{"formula": "GaZrCN", "sg": "R3m", "xc": "r²SCAN+rVV10", "volume of the conventional unit cell (hexagonal axes, Z = 3) [Å³]": 151.0}
{"formula": "rhombohedral BiI3", "sg": "R-3", "xc": "PBE+D3(BJ)", "unit-cell volume (hexagonal axes) [Å³]": 1012, "number of atoms in the cell": 24}
{"formula": "InReO₅", "sg": "I4̄", "xc": "r2SCAN meta-GGA", "unit cell volume (Z = 8) [Å³]": 880.9}
{"formula": "LaAs₃S₆", "sg": "P2₁/m", "xc": "r²SCAN+rVV10", "volume of the unit cell (Z = 2) [Å³]": 466.0}
{"formula": "Pb4SnS3Se2", "sg": "I4/mmm", "xc": "AM05", "conventional cell volume [Å³]": 534.4, "number of formula units Z": 2, "volume per atom [Å³]": 26.72}
{"formula": "Ti₂Se₂STe", "sg": "P3m1", "xc": "PBE+D3(BJ)", "cell volume V [Å³]": 128.9, "number of formula units Z": 1}
{"formula": "ZnInF5", "sg": "C2/c", "xc": "r2SCAN meta-GGA", "conventional cell volume (28 atoms) [Å³]": 377.4, "volume per atom [Å³]": 13.48}
{"formula": "Co₅PdHfGe₄", "sg": "Amm2", "xc": "PET-OMat-S (machine-learned potential)", "unit cell volume [Å³]": 298.2, "number of atoms in the cell": 22}
{"formula": "In₄GaP₄As", "sg": "Imm2", "xc": "DFT (PBEsol)", "unit cell volume [Å³]": 495.9, "number of formula units Z": 2}
{"formula": "V₄WIr₅", "sg": "P4/mmm", "xc": "PET-MAD-S 1.6 (machine-learned potential)", "volume of the conventional unit cell [Å³]": 139.4, "number of atoms in the cell": 10}
{"formula": "MgLaCuGa", "sg": "F4̄3m", "xc": "MS2", "unit cell volume [Å³]": 333.4, "number of atoms in the cell": 16}
{"formula": "In₂AlAs₃", "sg": "P3m1", "xc": "DFT (PBEsol)", "unit cell volume (6 atoms) [Å³]": 157.6}
{"formula": "CrTaO₄", "sg": "I4₁md", "xc": "MS2", "unit-cell volume (24 atoms) [Å³]": 260.4, "volume per atom [Å³]": 10.85}
{"formula": "Ti₂PN", "sg": "P4/mmm", "xc": "MACE-MPA-0 (machine-learned potential)", "unit cell volume (Z = 1) [Å³]": 49.40}
{"formula": "Ir₂ZnAl", "sg": "Fm3̄m", "xc": "GAM", "unit cell volume (Z = 4) [Å³]": 219.6}
{"formula": "WCo₃In₂", "sg": "P4/mmm", "xc": "HSE06 hybrid DFT", "conventional cell volume [Å³]": 83.50, "number of atoms in the cell": 6, "volume per atom [Å³]": 13.92}
{"formula": "YPtAlGe", "sg": "Cmcm", "xc": "SevenNet-l3i5 (machine-learned potential)", "remark": "doubtful: it relaxed to a cell whose proportions differ from the given one's by over 8%", "unit-cell volume [Å³]": 314.9, "number of atoms in the cell": 16}
{"formula": "Pt₂SBr₂", "sg": "I4̄m2", "xc": "HSE06+D3", "cell volume [Å³]": 221.6, "number of formula units Z": 2}
{"formula": "Zr2MoWTe16", "sg": "I422", "xc": "SevenNet-l3i5 (machine-learned potential)", "volume of the unit cell [Å³]": 1243, "number of formula units Z": 2, "volume per atom [Å³]": 31.08}
{"formula": "Mg₁₉SbCN₉S₂", "sg": "P6₃/mmc", "xc": "r2SCAN meta-GGA", "conventional cell volume (Z = 2) [Å³]": 908.8, "volume per atom [Å³]": 14.20}
{"formula": "ordered Sn₀.₁₂₅Si₀.₈₇₅", "sg": "Pmm2", "xc": "DFT (PBE)", "cell volume [Å³]": 176.6, "number of atoms in the cell": 8}
{"formula": "InGa2AlSb4", "sg": "Amm2", "xc": "r2SCAN meta-GGA", "cell volume V (16 atoms) [Å³]": 488.6}
{"formula": "Sc₃HfZn₂", "sg": "P4/mmm", "xc": "r2SCAN meta-GGA", "volume of the conventional unit cell [Å³]": 120.7, "number of atoms in the cell": 6, "volume per atom [Å³]": 20.12}
{"formula": "PaIrSn", "sg": "F4̄3m", "xc": "r2SCAN meta-GGA", "volume of the unit cell [Å³]": 286.8, "number of formula units Z": 4}
{"formula": "NaGaH₄", "sg": "F4̄3m", "xc": "HSE06 hybrid DFT", "volume of the conventional unit cell (Z = 4) [Å³]": 334.9, "volume per atom [Å³]": 13.95}
{"formula": "GeAs₂Te₂", "sg": "R3̄m", "xc": "r²SCAN+rVV10", "cell volume V (hexagonal axes, Z = 3) [Å³]": 381.9, "volume per atom [Å³]": 25.46}
{"formula": "β-TaNO", "sg": "P21/c", "xc": "CHGNet 0.3.0 (machine-learned potential)", "volume of the unit cell [Å³]": 131.4, "number of formula units Z": 4}
{"formula": "RbTl3V2O7", "sg": "P3m1", "xc": "r2SCAN meta-GGA", "volume of the unit cell [Å³]": 243.5, "number of atoms in the cell": 13}
{"formula": "Hf₃F₁₁", "sg": "C2", "xc": "r2SCAN meta-GGA", "unit cell volume [Å³]": 710.1, "number of formula units Z": 4}
{"formula": "ZrB", "sg": "Pnma", "xc": "r²SCAN+SOC", "cell volume V (Z = 4) [Å³]": 108.7}
{"formula": "ScOI", "sg": "P6₃/m", "xc": "HSE06 hybrid DFT", "unit cell volume (Z = 6) [Å³]": 516.2, "volume per atom [Å³]": 28.68}
{"formula": "Hf₂TiN₂", "sg": "C2/m", "xc": "rev-vdW-DF2", "cell volume (Z = 2) [Å³]": 130.0}